compound & symmetry & system & functional & result \\
\hline
VZn$_3$ intermetallic & #194 & - & SevenNet-0 (machine-learned potential) & lowest zone-centre optic mode frequency (negative when imaginary) 61.53 1/cm \\
SnGaAlMgAs$_4$ & #82 & at 2 GPa & DFT-PBEsol & lowest zone-centre optic mode frequency (negative when imaginary) 60.57 1/cm \\
lead metastannate & #148 & - & DFT-PBEsol & lowest zone-centre optic mode frequency (negative when imaginary) 85.48 1/cm \\
ReSSe & P-3m1 & - & optB88-vdW & lowest zone-centre optic mode frequency (negative when imaginary) 16.75 1/cm \\
fluorite-type PtSn2 & Fm-3m & - & DFT-PBEsol & lowest zone-centre optic mode frequency (negative when imaginary) 130.2 1/cm \\
rubidium thallium indium oxide Rb$_2$TlInO$_4$ & #10 & +2% biaxial strain parallel to (010) & r2SCAN+D3(BJ)-ATM & lowest zone-centre optic mode frequency (negative when imaginary) 67.94 1/cm; mean electronic dielectric constant ε$_∞$ 4.201; long-wavelength index of refraction (isotropic average) 2.050 \\
Mg2PdO4 & Cmmm & - & DFT (LDA) & lowest zone-centre optic mode frequency (negative when imaginary) 165.7 1/cm \\
2H-niobium disulphide & - & +2.4% biaxial strain parallel to (0001) & BEEF-vdW & lowest zone-centre optic mode frequency (negative when imaginary) 20.03 1/cm \\
BiNaO$_6$Sc$_2$ & R3, rhombohedral & P = 16 GPa & DFT-HSE06 & lowest zone-centre optic mode frequency (negative when imaginary) 172.6 1/cm \\
yttrium gold germanide Y$_2$AuGe & #38 & - & DFT-PBEsol & lowest zone-centre optic mode frequency (negative when imaginary) 83.95 1/cm \\
V$_5$Mg intermetallic & #65 & using the V$_5$Al cell parameters & PET-MAD-S 1.6 (machine-learned potential) & lowest zone-centre optic mode frequency (negative when imaginary) 81.58 1/cm \\
hafnium vanadium phosphide HfV$_3$P$_2$ & #107 & -0.75% biaxial strain parallel to (110) & DFT-HSE06 & lowest zone-centre optic mode frequency (negative when imaginary) 118.8 1/cm \\